Calculated properties

r2SCAN+rVV10 predicts that monoclinic Pa2IBr8 [C2/m, monoclinic] has an electron density of states mass of 5.3 m_e, an effective density of conduction states at 300 K of 3.1e+20 per cm³, a distance to the next conduction band of its spin of 0.18 eV, a distance to the conduction bottom of the other spin of 0.49 eV, a hole mass of 25 m_e and a hole density of states mass of 10 m_e. r2SCAN shifted to the HSE06 gap gives orthorhombic BiMgZnO4 [Imma, orthorhombic] a refractive index at long wavelengths of 3.07, an electronic permittivity of 9.42, a refractive index at 589 nm of 1.17, a birefringence at long wavelengths of 0.649, a birefringence at 589 nm of 0.802 and an onset of direct absorption at 1 per μm of 1.11 eV. r2SCAN+rVV10 predicts that an orthorhombic Ba3P4(100)/hexagonal Sc2O2S(0001) stack has a shortest distance across of 2.40 Å. PBEsol predicts that monoclinic SbGa3S4Te2 [Cm, monoclinic] has a volume of 26.9 Å³/atom.